Computed values

Q: What does r2SCAN give for tetragonal LiNpN₂ in I4₁/amd, #141?
A: The unit cell volume (16 atoms) is 208.0 Å³.

Q: What does r2SCAN+rVV10 give for cubic LiHf₂S₄ in Fd3̄m, #227?
A: The unit cell volume is 1142 Å³, the number of formula units Z is 8 and the volume per atom is 20.39 Å³.

Q: What does LDA give for antiperovskite Mg₃NSb?
A: The volume of the unit cell is 78.78 Å³ and the number of atoms in the cell is 5.

Q: What does PBE give for tetragonal CaPbSe₂ in P4/mmm, #123?
A: The unit-cell volume (4 atoms) is 113.4 Å³.

Q: What does r2SCAN give for bcc Ti?
A: The volume of the unit cell (2 atoms) is 34.46 Å³.

Task: estimate the HSEsol result for Ge5Si3Se8S8 in P222.
Answer: volume of the conventional unit cell 836.9 Å³ and number of formula units Z 1

Task: estimate the r2SCAN result for tetragonal SrPd₂As₂ in I4/mmm, #139.
Answer: unit cell volume (Z = 2) 199.3 Å³

Task: estimate the r2SCAN result for Ti2WC2N in P-3m1.
Answer: cell volume (6 atoms) 59.82 Å³

Task: estimate the PBEsol result for InAlN2 in Pmn21.
Answer: unit cell volume 101.8 Å³, number of atoms in the cell 8 and volume per atom 12.73 Å³

Task: estimate the LDA result for orthorhombic AlMo₃ in Immm, #71.
Answer: unit cell volume 118.9 Å³, number of formula units Z 2 and volume per atom 14.86 Å³

Task: estimate the r2SCAN result for orthorhombic KAlS₂ in P2₁2₁2₁, #19.
Answer: volume of the unit cell 402.4 Å³ and number of atoms in the cell 16

Task: estimate the MACE-MPA-0 (machine-learned potential) result for hexagonal MoPdGe in P6̄2m, #189 (remark: doubtful: it relaxed to a cell whose proportions differ from the given one's by over 8%).
Answer: unit cell volume (9 atoms) 134.4 Å³

Task: estimate the r2SCAN result for cubic YCu₆O₈ in Fm3̄m, #225.
Answer: unit-cell volume (Z = 4) 784.8 Å³

Task: estimate the PBE result for hexagonal BaO in P6₃/mmc, #194.
Answer: cell volume 102.4 Å³, number of formula units Z 2 and volume per atom 25.59 Å³

Task: estimate the HSE06 result for Sr2YRuO6 in P21/c.
Answer: cell volume 271.0 Å³, number of formula units Z 2 and volume per atom 13.55 Å³

Q: What does PBEsol+D3(BJ)-ATM give for tetragonal BaSnN₂ in I4̄2d, #122?
A: The unit cell volume (16 atoms) is 281.6 Å³.